formula, symmetry, theory, DOS within ~0.2 eV of E_F [states/eV per atom], mean Fermi speed [10⁵ m/s]
TaWN, P3m1, RPBE, 0.614, 5.934